Simulation summary

Crystal, Symmetry, Method, Remark, Undoped thermopower at 300 K with ∇T along c [uV/K], Undoped thermopower at 600 K with ∇T along c [uV/K], Undoped thermopower at 900 K with ∇T along c [uV/K]
Hg3Te2S, Cmc2_1, r2SCAN + spin-orbit coupling, "The undoped crystal's own electrons and holes change the coefficient by 10 μV/K or more up to 10¹⁹ per cm³ at 300 K, up to 10²⁰ at 600 K and up to 10²⁰ at 900 K, and the second set's often at heavier doping and lower temperature too. Those values, of which some even have their sign reversed, hang on the gap, and on giving electrons and holes the same relaxation time. r2SCAN usually makes a gap too narrow", -92, -82, -76